We ran MACE-MPA-0 (machine-learned potential) on niobium diarsenide [C2/m] and found that its conventional cell volume (Z = 4) is 216.9 Å³.
When tantalum(IV) selenide [R-3m] is calculated with r2SCAN+rVV10, the conventional cell volume (hexagonal axes) is 401.2 Å³ and the number of formula units Z is 6.
We ran PBE on O3SnZr2 [P-6m2] (remark: doubtful: it relaxed to a cell whose proportions differ from the given one's by over 8%) and found that its volume of the unit cell (Z = 1) is 103.8 Å³ and its volume per atom is 17.31 Å³.
We ran HSE06 on Cu2Mg3Se5 [R-3m] and found that its cell volume V (hexagonal axes, Z = 3) is 574.2 Å³.
We ran PBEsol on As3Nb2P3Ta3V [C2] and found that its cell volume is 382.8 Å³ and its number of formula units Z is 2.
When In2AlP3 [Cmc21] is calculated with HSEsol, the unit cell volume is 558.2 Å³ and the number of atoms in the cell is 24.
We ran PBE on zinc tungsten oxide [F-43m] and found that its unit cell volume is 633.5 Å³, its number of formula units Z is 4 and its volume per atom is 26.40 Å³.
We ran r²SCAN on La7Co2In3 [Cmmm] and found that its cell volume V (Z = 2) is 717.1 Å³.
We ran MACE-MPA-0 (machine-learned potential) on Al2PZr6 [P-62m] and found that its cell volume (9 atoms) is 179.6 Å³ and its volume per atom is 19.96 Å³.
When Ge4S4SeSn2Te [Cm] is calculated with r²SCAN (remark: doubtful: it relaxed to a cell whose proportions differ from the given one's by over 8%), the unit-cell volume (Z = 2) is 588.6 Å³.
When IrAg [P-6m2] is calculated with PET-OMat-S (machine-learned potential), the conventional cell volume is 31.85 Å³ and the number of atoms in the cell is 2.
When Bi2O(SeO3)2 [P-1] is calculated with HSE06+D3, the unit-cell volume (22 atoms) is 335.5 Å³ and the volume per atom is 15.25 Å³.
When CaCl6CrCs [P312] is calculated with r2SCAN+U+rVV10, the conventional cell volume is 290.3 Å³ and the number of formula units Z is 1.
We ran PBEsol on La3YIn4 [P4/mmm] and found that its unit-cell volume is 227.6 Å³ and its number of formula units Z is 1.
We ran r²SCAN on ordered Mg0.125Cd0.125Hg0.5Zn0.25Te [Cm] and found that its unit cell volume (32 atoms) is 1073 Å³.
We ran HSEsol on VWO4 [P2/c] and found that its unit cell volume is 129.8 Å³, its number of atoms in the cell is 12 and its volume per atom is 10.82 Å³.
When rock-salt yttrium monoarsenide is calculated with PBEsol, the unit cell volume (Z = 4) is 190.1 Å³.
When LuAlBr4Cl2 [C2] is calculated with rVV10, the cell volume V is 456.9 Å³, the number of formula units Z is 2 and the volume per atom is 28.55 Å³.
We ran r²SCAN on AgCeSn [P6_3mc] and found that its unit-cell volume (Z = 2) is 155.3 Å³ and its volume per atom is 25.88 Å³.
When Ge2Si2TaTi [F222] is calculated with PET-OMAD-S (machine-learned potential), the conventional cell volume is 357.1 Å³ and the number of formula units Z is 4.
When TlCuZnS2 [I-4m2] is calculated with r²SCAN, the cell volume V (Z = 2) is 202.5 Å³.
When Hg3SeTe2 [Imm2] is calculated with Stillinger-Weber (force field), the conventional cell volume is 381.0 Å³ and the number of atoms in the cell is 12.
When antiperovskite NSbSr3 [Pm-3m] is calculated with r2SCAN+rVV10, the unit cell volume is 137.6 Å³ and the number of atoms in the cell is 5.
When CoSiV [F-43m] is calculated with PET-OMat-S (machine-learned potential), the unit cell volume (Z = 4) is 159.3 Å³ and the volume per atom is 13.28 Å³.